Calculated properties

r2SCAN+U+rVV10 predicts that Na$_{2}$LiCrBr$_{6}$ (R3) has a Curie transition temperature of 4.8 K, a molecular-field ordering temperature of 6.3 K, a Curie–Weiss θ of 6.3 K, a magnon energy bandwidth of 1.5 meV, a stiffness constant D in the magnon dispersion E = Dq² of 8.8 meV Å² and a magnetic exchange stiffness (A$_{ex}$) of 0.04 pJ/m.
DFT (r2SCAN) gives CoNi$_{2}$Al$_{3}$ (P4/mmm) a Curie transition temperature of 229 K, a molecular-field ordering temperature of 296 K, a Curie–Weiss θ of 296 K and a magnon energy bandwidth of 286 meV.